DFT results

Within DFT (r2SCAN), AlCo3Fe2 (No. 123) is found to have a bulk elastic modulus of 203 GPa.
ordered Sr0.5Ca1.5Sn (No. 26) was studied in DFT (r2SCAN), where its bulk elastic modulus equals 33 GPa.
Within DFT (r2SCAN), Au2AgBa6N (No. 146) is found to have a bulk elastic modulus of 23 GPa.
PtPdCaGe2 (No. 119) was studied in DFT-PBEsol, where its bulk elastic modulus equals 101 GPa.